First-principles data

CoNiSn6 (space group C2/m) | r2SCAN | Sn 5p electron count per atom (filled states) 2.6 | tin 5p band centre (filled states only, Fermi level at zero) -3.64 eV
FeOsO4 (space group I41md) | r²SCAN+U shifted to the HSE06 gap | n(0) 2.97 | ε∞ 8.80 | refractive index at a wavelength of 589 nm 3.71 | birefringence in the long-wavelength limit 0.109 | Δn at 589 nm 0.357 | direct absorption edge (α = 1 μm⁻¹) 1.56 eV
Pr2Mn3Cu9P7 (space group P-6) | r2SCAN | Bader volume averaged over Pr sites 18.6 Å³ | Bader volume averaged over Mn sites 11.3 Å³ | Bader volume averaged over Cu sites 11.9 Å³ | Bader volume averaged over P sites 18.4 Å³
Na3InI2Cl4 (space group P-1) | HSE06 | largest Cl–ligand distance in the first coordination shell 3.031 Å
GaSb(110)/cubic HfO2(110) junction | r²SCAN+rVV10 with HSE06 band edges | valence band discontinuity ΔEv (positive if higher in GaSb) 3.43 eV | conduction band discontinuity ΔEc (positive if higher in GaSb) -1.38 eV
Sr3Ag4Al2 (space group C2/m) | r2SCAN | average net Bader charge per Sr atom 1.36 e | average net Bader charge per Ag atom -1.25 e | average net Bader charge per Al atom 0.46 e
Ag4SiGeS6 (space group Cm), under an applied pressure of 2 GPa | TPSS | hole effective mass mh* harmonically averaged over directions 0.955 m0
sulphotsumoite (Bi3Te2S), holes | HSE06 + SOC | thermopower at 600 K for a doping level of 1e+20 cm⁻³ 74 μV K⁻¹ | thermopower at 600 K for a doping level of 1e+21 cm⁻³ 19 μV K⁻¹
CrZn2Al8 (space group C2/m) | r2SCAN | magnetisation μ0M 0.18 T | spin polarization at the Fermi level -1 %
KBaV2O6 (space group Fm-3m) | WC | mean density of states in a window of roughly ±0.2 eV centred on EF 0.221 states/eV per atom
TaCrB4 (space group P6/mmm), (10-12) slab | r2SCAN | surface energy γ 2.3 J/m²
Cs3InO3 (space group C2/m) | r²SCAN+rVV10 | hull distance 8 meV/atom | cohesive energy 3.52 eV/atom | volumetric mass density 5.42 g cm⁻³
Sc4Ag2ZnAl (space group R-3m) | r2SCAN | mean atomic volume 20 Å3/atom
Ni3Ga2Al (space group P-3m1) | r2SCAN | R at λ = 450 nm 46 % | R at λ = 550 nm 38 % | R at λ = 633 nm 34 % | R at λ = 650 nm 35 %
Ti6MnRu5 (space group Immm), (013) slab, without spin polarization | r2SCAN | surface energy γ 3.2 J/m²
InTe (space group P63/mmc), temperature: 300, bands: hse06, carriers: electrons, doping: 19 | r²SCAN's bands fitted to HSE06's (with spin-orbit coupling) | HSE06 band gap of the underlying bands, including spin–orbit coupling 0.70 eV